| crystal | symmetry | functional | remark | result |
|---|---|---|---|---|
| Ba$_{2}$CuAg | #26 | DFT (r2SCAN) | - | energy above hull 42 meV/atom; cohesive energy 2.82 eV/atom; states at Fermi level 0.62 per eV per atom; unenhanced Sommerfeld coefficient 5.84 mJ/(mol K²); density 5.42 g/cm³ |
| amorphous silicon calcium yttrium oxide (Ca/(Si+Ca+Y) = 0.17, Y/(Si+Ca+Y) = 0.11) | - | r²SCAN+rVV10 | a learned potential made the glass | vibrational entropy at 300 K 1.91 k_B per atom; zero-point energy 94.0 meV/atom |